DFT results

Formula, Symmetry, Theory, Remark, Result
Pb2TiRuO6, P4/mmm, DFT-r2SCAN, doubtful, cell volume V 122.8 Å³; number of formula units Z 1; volume per atom 12.28 Å³
BaUTeO₆, P3̄1c, DFT-r2SCAN, -, unit cell volume 320.8 Å³; number of atoms in the cell 18
HfTi₃V₂Si₄Ge₂, Pmm2, PET-OMat-S (machine-learned potential), -, volume of the unit cell 181.5 Å³; number of atoms in the cell 12; volume per atom 15.13 Å³
Hg₂GeO₄, Ccce, r2SCAN+rVV10, -, volume of the unit cell 377.4 Å³; number of formula units Z 4
Ba₃ZrTi₂O₉, Pmm2, SevenNet-l3i5 (machine-learned potential), -, volume of the conventional unit cell 212.5 Å³; number of atoms in the cell 15; volume per atom 14.17 Å³
Dy2MnNi2Si5, Ibam, DFT-PBE, -, volume of the conventional unit cell (40 atoms) 603.2 Å³; volume per atom 15.08 Å³
Ga₇BN₈, Cm, DFT-r2SCAN, -, cell volume V (Z = 2) 338.9 Å³; volume per atom 10.59 Å³
Zr₄BN₃, Pm3̄m, DFT-r2SCAN, -, unit-cell volume 101.0 Å³; number of atoms in the cell 8; volume per atom 12.62 Å³
Mg2Cu3Sb, P-3m1, DFT-HSE06, -, conventional cell volume (Z = 1) 99.87 Å³
ZrGeO4, I41/amd, PBEsol+U, -, unit cell volume 281.7 Å³; number of atoms in the cell 24
Au₂BiScSe₄, Amm2, WC, -, volume of the conventional unit cell 430.6 Å³; number of formula units Z 2; volume per atom 26.91 Å³
MgCaScIn, F4̄3m, rev-vdW-DF2, -, unit cell volume (16 atoms) 405.7 Å³
KPtCrF₆, F4̄3m, DFT-r2SCAN, -, volume of the unit cell 553.0 Å³; number of formula units Z 4
CdRuPdIn, F4̄3m, DFT-PBEsol, -, unit-cell volume (16 atoms) 261.4 Å³
Mo₂SiP, P6̄m2, PET-MAD-S 1.6 (machine-learned potential), -, unit cell volume (4 atoms) 58.30 Å³; volume per atom 14.58 Å³
MnNi₅S, P4/mmm, DFT-r2SCAN, -, volume of the unit cell (7 atoms) 80.43 Å³